Computed values

Calculations on a neutral vacancy on the iron sublattice in FeTe2 (No. 205) (Fe-rich conditions) with r²SCAN yield an E_f of 0.21 eV.
Calculations on the (100) surface of Mn2FeC (P21/c) with r²SCAN yield an electron work function of 3.63 eV.
With r²SCAN, we obtain for Ga(SO4)(OH) (No. 15) an E_above_hull of 0.0 meV per atom, an atomisation energy per atom of 4.38 eV/atom and a mass density of 3.74 g/cm³.
Calculations on a vacancy on the hafnium sublattice in hafnon (HfSiO4) with r²SCAN with HSE06 band edges yield a trap level Et − Ev (3-/4-) of 2.52 eV and a trap depth Ec − Et (3-/4-) of 4.72 eV.
Calculations on YNi4Sn2 (No. 140) with r²SCAN yield a ρλ figure of merit along the worst transport axis of 17.9 ×10⁻¹⁶ Ω m².
Calculations on Ca2Ti3N5 (No. 166) (double counting: following, bands: r2scan, kelvin: 600, wavelength: 5000) with r²SCAN+DMFT at 600 K with no U on the anions yield a band gap in the paramagnetic state (DMFT optics) of 0.0 eV, a DMFT-calculated reflectivity R at λ = 5000 nm of 80 %, an absorption coefficient at a wavelength of 5000 nm from dynamical mean-field theory of 24.4 per μm, a conductivity spectral weight from 0 to 0.5 eV in DMFT, normalised to its band-theory value of 92 %, a flat-surface solar absorptivity calculated by DMFT of 67 % and a light transmittance τv (metal film, thickness 10 nm, DMFT) of 58 %.
With rev-vdW-DF2, we obtain for Ba2CuZn (No. 160) (at 1.5 gigapascals) a volume of 33.2 Å^3/atom.
Calculations on MnPt2Cu6 (No. 12) with r²SCAN yield a manganese 3d density of states at the Fermi energy per eV per manganese atom of 0.26, a platinum 5d density of states at the Fermi energy per eV per platinum atom of 0.28 and a copper 3d density of states at the Fermi energy per eV per copper atom of 0.11.